Simulation summary

With r²SCAN+U+rVV10, we obtain for AgMn3Cl8 (C2/m, monoclinic) a hull distance of 17 meV atom⁻¹, an electronic DOS g(E_F) of 0.25 per eV per atom, an unrenormalised electronic heat capacity coefficient of 7.0 mJ/(mol K²) and a ρ of 3.37 g cm⁻³.

Calculations on La5Co5Ga (Cmcm) with DFT (r2SCAN) yield a hull distance of 82 meV atom⁻¹, an atomisation energy per atom of 4.29 eV/atom, an electronic DOS g(E_F) of 0.71 per eV per atom, an unrenormalised electronic heat capacity coefficient of 18.5 mJ/(mol K²) and a ρ of 7.30 g cm⁻³.